Calculated properties

r²SCAN+rVV10 predicts that orthorhombic Ca2Pd3Bi5 [#36] has a DOS at the Fermi level (SOC included) of 0.37 per eV per atom.
r²SCAN gives tetragonal Ti11Sb5 [#97] a DOS at the Fermi level (SOC included) of 0.90 per eV per atom.
r²SCAN predicts that orthorhombic ScNiRhIr [#47] has a DOS at the Fermi level (SOC included) of 0.90 per eV per atom and an atomization energy per atom with SOC of 5.61 eV atom⁻¹.
r²SCAN predicts that AgAu5In2 [Pbam] has a DOS at the Fermi level (SOC included) of 0.30 per eV per atom.
r²SCAN predicts that hexagonal Y3Mg3Ir2Ag [#189] has a DOS at the Fermi level (SOC included) of 0.62 per eV per atom.
r²SCAN+rVV10 gives BaAg2SbSe4 [I222] a DOS at the Fermi level (SOC included) of 0.20 per eV per atom.
r²SCAN gives tetragonal Ca4Sn2F [#139] a DOS at the Fermi level (SOC included) of 0.60 per eV per atom.
r²SCAN gives orthorhombic YRhAgAu [#47] a DOS at the Fermi level (SOC included) of 0.11 per eV per atom.